DFT results

SCAN+rVV10 run on Pd5GaP (P4/mmm) finished: conventional cell volume (Z = 1) = 101.5 Å³
DFT-r2SCAN run on CrTaN2 (P63/mmc) finished: cell volume (8 atoms) = 79.12 Å³
r²SCAN+rVV10 run on KTiTe2 (Cm) finished: volume of the conventional unit cell = 711.8 Å³, number of atoms in the cell = 24
PET-OMAD-S (machine-learned potential) run on TaMoPt8 (Cmmm) finished: volume of the conventional unit cell = 303.7 Å³, number of atoms in the cell = 20